Simulation summary

Task: estimate the PW91 result for AlBAs2 in R3m, no. 160.
Answer: unit cell volume (hexagonal axes) 224.1 Å³ and number of atoms in the cell 12

Task: estimate the DFT-r2SCAN result for PbSn3TeSe3 in Amm2, no. 38.
Answer: volume of the unit cell 474.6 Å³ and number of formula units Z 2

Task: estimate the DFT-r2SCAN result for NiSi6 in P-3m1, no. 164.
Answer: conventional cell volume 232.7 Å³ and number of formula units Z 2

Task: estimate the MS0 result for RbNa2AgO2 in I4/mmm, no. 139.
Answer: volume of the conventional unit cell 218.6 Å³ and number of formula units Z 2